DFT results

PaHg₃Te₂Cl₆ (P2₁/c); r2SCAN+rVV10; nearest neighbours (Pa–Cl): 2.65 Å; nearest neighbours (Hg–Te): 2.69 Å
C₁₆H₁₀F₂N₂ (P2₁/c); r2SCAN+rVV10; mean Bader basin volume (C): 9.9 Å³; mean Bader basin volume (H): 6.2 Å³; mean Bader basin volume (N): 15.1 Å³; mean Bader basin volume (F): 15.1 Å³
PH₂F₃ (Cmcm), at 0.5 GPa; HSE06+BSE; binding energy of the lowest direct exciton: 3.164 eV; energy of the lowest bright exciton: 5.387 eV; refractive index at 589 nm with excitons: 1.501
C₁₄H₁₈O₁₀S₂ (P1̄); r2SCAN+rVV10; electrons per atom (filled shells, C 2p): 2.6; band centre from the valence band top (filled shells, C 2p): -4.79 eV; electrons per atom (filled shells, H 1s): 0.6; band centre from the valence band top (filled shells, H 1s): -5.27 eV; electrons per atom (filled shells, O 2p): 4.7; band centre from the valence band top (filled shells, O 2p): -3.40 eV
Al₂OsTi (F4̄3m); LAK; energy of formation: -0.6 eV/atom
CdSe₂O₅ (C2/c); DFT (r2SCAN); field gradient Vzz (Cd): 2.33 ×10²¹ V/m²; field gradient's asymmetry (Cd): 0.70; field gradient Vzz (Se): -37.4 ×10²¹ V/m²; field gradient's asymmetry (Se): 0.50
VRuLi₂O₆ (Pc); hybrid DFT (HSE06); theoretical least direct gap: 2.08 eV
film of PtSe₂ (0001) (P3̄m1) on CoAl (110) (Pm3̄m); r2SCAN+rVV10; work of separation: 1.35 J/m²; shortest distance across: 2.27 Å; contact potential: -0.0422 eV
Bi₂TeO₆ (Cmce), hole carriers; r2SCAN + SOC; Seebeck coefficient at 300 K (doping 1e+18 per cm³): 709 μV/K; Seebeck coefficient at 300 K (doping 1e+19 per cm³): 511 μV/K; Seebeck coefficient at 300 K (doping 1e+20 per cm³): 312 μV/K; Seebeck coefficient at 300 K (doping 1e+21 per cm³): 118 μV/K
FeLa₃Ca (Pm3̄m); DFT (r2SCAN); largest spin moment within a sphere: 1.48 μB
CuNi₃Y₂Ge₄ (P4̄m2); DFT (r2SCAN); shear modulus: 58.9 GPa; Young's modulus: 153 GPa; Poisson ratio: 0.30; density: 7.37 g/cm³; hydrostatic bulk modulus: 129 GPa; universal anisotropy index: 0.32
Na2CuGaF6 (C2/m); DFT (r2SCAN); mean electron mass: 0.76 m_e
CeK₂Br₄Cl₂ (C2/m); r2SCAN+rVV10 shifted to the HSE06 gap; refractive index at long wavelengths: 1.85; electronic permittivity: 3.42; refractive index at 589 nm: 1.94; birefringence at long wavelengths: 0.063; birefringence at 589 nm: 0.096; onset of direct absorption at 1 per μm: 2.88 eV
AsO2 (Pnma); r2SCAN + SOC; r2SCAN gap with the coupling: 4.51 eV
RhPr₂LiO₆ (P2₁/c); DFT (r2SCAN); energy of formation: -2.5 eV/atom
Ga₃InBa₂ (Cm); DFT (PBEsol) (remark: without LO-TO splitting); top optical phonon: 163 cm-1